Simulation summary

NdPdAs [P63/mmc] / r2SCAN + SOC (remark: The undoped crystal's own electrons and holes change the coefficient by 10 μV/K or more up to 10²⁰ per cm³ at 300 K, up to 10²¹ at 600 K and up to 10²¹ at 900 K, and the second set's often at heavier doping and lower temperature too. Those values, of which some even have their sign reversed, hang on the overlap, and on giving electrons and holes the same relaxation time. r2SCAN can close a real gap. In the DFT code and without spin-orbit coupling, HSE06 gives these bands no gap) / thermoelectric power of the undoped crystal parallel to the a axis at room temperature -1 uV/K / thermoelectric power of the undoped crystal parallel to the a axis at 600 K 0 uV/K / thermoelectric power of the undoped crystal parallel to the a axis at 900 K 3 uV/K / c-axis Seebeck coefficient αc (undoped, T = 300 K) -46 uV/K / c-axis Seebeck coefficient αc (undoped, T = 600 K) -86 uV/K / c-axis Seebeck coefficient αc (undoped, T = 900 K) -112 uV/K